First-principles data

Within Boltzmann equation in r2SCAN+rVV10, Ga3Mo2S7 [P-6] (temperature: 300) is found to have an average lattice thermal conductivity at 300 K (r2SCAN+rVV10) of 32.9 W/(m·K), a κ_lat along the lowest-conductivity axis (T = 300 K, BTE, r²SCAN) of 1.38 W/(m·K), a κL,max/κL,min at 300 K (r2SCAN, BTE) of 35.15, a mean phonon Γ/ω at 300 K (r2SCAN BTE) of 0.40 % and a ratio of coherence conductivity κc to total lattice thermal conductivity κL at 300 K (BTE with the r2SCAN functional) of 2.00 %.